Calculated properties

Crystal  Symmetry  Case  Theory  Result
Sn2LuCsO6  No. 63  gap: HSE06, wavelength: 589, thickness: 500  r²SCAN with spin-orbit coupling, by independent particles and with the shift to HSE06's gap, at 589 nm  refractive index at 589 nm, if that lies below the direct gap with spin-orbit coupling 1.74; birefringence at 589 nm, if that lies below the direct gap with spin-orbit coupling 0.106
CaGaO(BO3)  Ccc2  -  r²SCAN  magnetic moment 0.00 μB/atom